At the mBEEF level, MoRuIrO₆ in P3m1 shows an atomic volume of 10 Å³/atom.
According to HSE06, AgNi₂SbTe₄ in I-42m (remark: doubtful: it relaxed to a cell whose proportions differ from the given one's by over 8%) has a mean density of states in a window of roughly ±0.2 eV centred on E_F of 0.550 states/eV per atom.
According to r²SCAN, Ag₂SiS₃ in Cc has an E_above_hull of 14 meV/atom, a cohesive energy of the solid of 3.67 eV per atom and a ρ of 4.44 g/cm3. In experiments on Ag2SiS3 (monoclinic, P21/c), the density is 4.3988 g/cm³ (calculated from X-ray cell).
At the r²SCAN level, the (01-15) face of eta-Ti₃N₂ (Ti-terminated, with N beneath) shows a mean in-plane tensile surface stress of 2.3 N/m.
According to r²SCAN+rVV10, a film of Au(111) [Fm-3m] on YAlO₃(110) [Pnma], fit 3 (remark: this method failed a lab check: work of separation) has an interface separation energy of 0.781 J m⁻².
At the r²SCAN+rVV10 level, LuBiCl₆ in C2 shows a calculated E_gap of 4.4 eV.
At the r²SCAN+rVV10 level, Ag₂CdSnTe₃S in Cm shows a hole mass 8° off the a-axis of 0.17 m0, a hole effective mass at 8° from the c* axis of 0.83 m0 and an effective hole mass parallel to b of 3.4 m0.
At the r²SCAN+D3(BJ) level, a sheet of HfSeTe in Cm (2 layers) shows a conduction band minimum below the vacuum level of 4.8 eV.
At the r²SCAN level, the (100) face of Zn₂Ge₃O₈ in C2/m (Zn-terminated, with 4 O beneath, from the bulk band edges) shows a surface ionisation energy of 6.6 eV.
At the r²SCAN+U level, InPu2Br6 in P-31m shows an E_above_hull of 56 meV/atom and a ρ of 5.10 g/cm3.
At the r²SCAN level, CaSnS3 in R-3 (at 300 K) shows a 50% thermal conductivity accumulation frequency at 100 nm grain size of 57 cm-1 and a 90% thermal conductivity accumulation frequency at 100 nm grain size of 155 cm-1.
According to r²SCAN+rVV10, LaBr₂F in R3m has an E_above_hull of 3 meV/atom, a cohesive energy of the solid of 5.08 eV per atom and a ρ of 4.93 g/cm3.